Crystal	Space group	Functional	D(EF) [per eV per atom]
CaAgGe	Pnma	r²SCAN	0.29
tetragonal Sc4BBi2	I4/mmm, no. 139	r²SCAN	0.69
YSc2HfAs4	P2/m	r²SCAN	0.22
tetragonal Zn4MgLa2Si3	P-4m2, no. 115	r²SCAN	0.21
hexagonal InSrSi	P63/mmc, no. 194	r²SCAN	0.31
tetragonal In5ScCa4	P4/mmm, no. 123	r²SCAN	0.44
monoclinic Ru2FeSr6O12	C2/m, no. 12	r2SCAN+U	0.25
trigonal MnAg2Cs3Cl8	P-3m1, no. 164	r2SCAN+U+rVV10	0.16